{"compound": "Ca3GeN3", "space_group": "R-3", "method": "DFT (r2SCAN)", "highest phonon frequency [cm-1]": 681, "highest longitudinal phonon frequency at gamma [cm-1]": 681, "mean phonon frequency [cm-1]": 312, "Debye temperature of the mean phonon frequency [K]": 599, "widest phonon gap [cm-1]": 75, "zero point energy [meV/atom]": 58.0}
{"compound": "In2Sb2S3Te3", "space_group": "R-3m", "method": "TM", "remark": "doubtful", "density of states within about 0.2 eV of the Fermi level [states/eV per atom]": 0.242}
{"compound": "K2Cu(SO4)Cl2", "space_group": "Pnma", "method": "r2SCAN+U", "mean Bader basin volume (K) [Å³]": 20.0, "mean Bader basin volume (Cu) [Å³]": 11.2, "mean Bader basin volume (S) [Å³]": 3.6, "mean Bader basin volume (Cl) [Å³]": 31.9, "mean Bader basin volume (O) [Å³]": 17.0}
{"compound": "In3Co2La9", "space_group": "P-3m1, #164", "method": "DFT (r2SCAN)", "interband ε2 (0.5 eV)": 78, "interband ε2 (0.75 eV)": 44, "interband ε2 (1 eV)": 41, "interband ε2 (1.25 eV)": 28, "interband ε2 (1.5 eV)": 24, "interband ε2 (2 eV)": 20}
{"compound": "Sr2CaP4", "space_group": "Fdd2", "system": "at 600 K", "method": "r2SCAN+rVV10", "median free path (heat carriers) [nm]": 23, "median speed (heat carriers) [km/s]": 2.9, "median lifetime (heat carriers) [ps]": 6.6}
{"compound": "Mg30AlSnO32", "space_group": "P4/mmm", "method": "DFT (r2SCAN)", "electron mass (in the ab plane) [m_e]": 1.2, "electron mass (along c) [m_e]": 1.1}
{"compound": "Re2OBr8", "space_group": "P-1, #2", "method": "hybrid DFT (HSE06)", "calculated band gap [eV]": 0.8}
{"compound": "In3IrSc3Si2", "space_group": "P-62m, #189", "method": "DFT (r2SCAN)", "electrons per atom (filled shells, In 5p)": 2.3, "band centre from the Fermi level (filled shells, In 5p) [eV]": -4.10, "electrons per atom (filled shells, Si 3p)": 3.2, "band centre from the Fermi level (filled shells, Si 3p) [eV]": -3.37}
{"compound": "MnTl3Cl5", "space_group": "I4/mcm, #140", "method": "r2SCAN+U+rVV10", "largest spin moment within a sphere [μB]": 4.31}
{"compound": "TiBa2Se2S2", "space_group": "I4/mmm, #139", "method": "HSE06 with spin–orbit coupling", "undoped conductivity over relaxation time (300 K) [×10¹⁸ per Ω m s]": 0.0024, "undoped conductivity over relaxation time (600 K) [×10¹⁸ per Ω m s]": 0.20, "undoped conductivity over relaxation time (900 K) [×10¹⁸ per Ω m s]": 1.1}
{"compound": "CaZnGe", "space_group": "P63mc", "system": "at 0.5 GPa", "method": "DFT (r2SCAN)", "remark": "doubtful: it relaxed to a cell whose proportions differ from the given one's by over 8%", "lowest optical phonon at the zone centre (negative if imaginary) [cm⁻¹]": 61.88}
{"compound": "Co2(TeO3)F2", "space_group": "Pnma", "method": "r2SCAN+U", "electrons per atom (filled shells, O 2p)": 5.1, "band centre from the valence band top (filled shells, O 2p) [eV]": -3.20, "electrons per atom (filled shells, F 2p)": 5.7, "band centre from the valence band top (filled shells, F 2p) [eV]": -4.32}
{"compound": "TaIBr3", "space_group": "Immm, #71", "method": "hybrid DFT (HSE06)", "calculated band gap [eV]": 1.9}
{"compound": "Sr5Sn2Bi", "space_group": "I4/mcm", "method": "DFT (r2SCAN)", "shear modulus [GPa]": 22, "Young's modulus [GPa]": 54}
{"compound": "ScCu4Ga", "space_group": "F-43m", "method": "DFT (r2SCAN)", "interband ε2 (3 eV)": 14, "interband ε2 (5 eV)": 7.8}
{"compound": "CoSi4", "space_group": "P3121, #152", "method": "DFT (r2SCAN)", "resistivity times mean free path along worst axis [×10⁻¹⁶ Ω m²]": 32.5}
{"compound": "Sr2ErMoO6", "space_group": "P21/c", "method": "r2SCAN+U", "rms displacement along one axis at 298 K (Sr) [Å]": 0.089, "rms displacement along one axis at 298 K (Er) [Å]": 0.062, "rms displacement along one axis at 298 K (Mo) [Å]": 0.056, "rms displacement along one axis at 298 K (O) [Å]": 0.092}
{"compound": "Nb7Cu3O19", "space_group": "P21, #4", "method": "r2SCAN+U", "energy of formation [eV/atom]": -2.6}
{"compound": "GaAu5Cu6", "space_group": "Cmmm, #65", "method": "DFT (r2SCAN)", "reflectance (450 nm) [%]": 51, "reflectance (550 nm) [%]": 64, "reflectance (633 nm) [%]": 80, "reflectance (650 nm) [%]": 83}
{"compound": "OsPS", "space_group": "P21/c, #14", "system": "T = 600 K", "method": "DFT (r2SCAN)", "cubic forces at classical thermal displacements percent of harmonic": 13, "four phonon percent of heat carrying phonons scattering": 3, "tunnelling percent of conductivity": 1}
{"compound": "In2Zr2Hf3", "space_group": "C2/m, #12", "method": "DFT (r2SCAN)", "elastic constant (C11) [GPa]": 156, "elastic constant (C12) [GPa]": 85.2, "elastic constant (C13) [GPa]": 60.1, "elastic constant (C22) [GPa]": 146, "elastic constant (C23) [GPa]": 91.8, "elastic constant (C33) [GPa]": 168}
{"compound": "Sn2AlZnBa3", "space_group": "Imm2, #44", "method": "PET-MAD-S 1.6 (machine-learned potential)", "shear modulus (Hill average) [GPa]": 18.51, "Young's modulus (Hill average) [GPa]": 46.58, "Poisson's ratio (Hill average)": 0.258, "longitudinal speed of sound in a polycrystal [km/s]": 3.381, "transverse speed of sound in a polycrystal [km/s]": 1.930, "elastic Debye temperature [K]": 194.4}
{"compound": "Ir9CrW2", "space_group": "P4/mmm, #123", "system": "recoil-free γ-ray resonance absorption by iridium-193", "method": "DFT (r2SCAN)", "mean isomer shift against Ir metal [mm/s]": 0.46}
{"compound": "NaAg4Br5", "space_group": "I4/mmm", "system": "+0.8% biaxial strain in the (001) plane", "method": "hybrid DFT (HSE06)", "calculated smallest direct gap [eV]": 3.505, "energy relative to the unstrained cell [meV/atom]": 0.452, "mean in-plane stress, positive in tension [GPa]": 0.358}